Calculated properties

Task: estimate the HSE06 hybrid DFT result for Ag3HgVO4 [P1].
Answer: complexity factor of the holes in HSE06 1.3, hole mass in HSE06, in the lightest direction 0.49 mₑ, hole mass in HSE06, in the heaviest direction 2.00 mₑ, least vertical distance from the holes' band to the next, near its edge, in HSE06 0.05 eV, assured complexity factor of the holes in HSE06 1.3 and assured density-of-states mass of the holes in HSE06 1.03 mₑ